First-principles data

Within r2SCAN, NbPt3 [Pmmn] is found to have a vibrational free energy (50 K) of 24 meV/atom, a vibrational free energy (100 K) of 19 meV/atom, a vibrational free energy (200 K) of -4 meV/atom, a vibrational free energy (298 K) of -38 meV/atom, a vibrational free energy (600 K) of -187 meV/atom and a vibrational free energy (1000 K) of -445 meV/atom.
Within r2SCAN, Ba3MgSi2O8 [P-3] is found to have a vibrational free energy (50 K) of 70 meV/atom, a vibrational free energy (100 K) of 67 meV/atom, a vibrational free energy (200 K) of 56 meV/atom, a vibrational free energy (298 K) of 36 meV/atom, a vibrational free energy (600 K) of -57 meV/atom and a vibrational free energy (1000 K) of -236 meV/atom.